Simulation summary

Compound; Space group; Case; Method; 50% thermal conductivity accumulation frequency at 100 nm grain size [cm-1]; 90% thermal conductivity accumulation frequency at 100 nm grain size [cm-1]
La2Te4SeS; Amm2; at 300 kelvin; r2SCAN+rVV10; 73; 123
MgSnP2O8; C2/m; at 600 kelvin; DFT-r2SCAN; 101; 302
Ba2CaSe3 (barium calcium selenide); P-3m1; at 300 kelvin; r2SCAN+rVV10; 61; 115
MoO3; P63; at 300 K; DFT-r2SCAN; 91; 248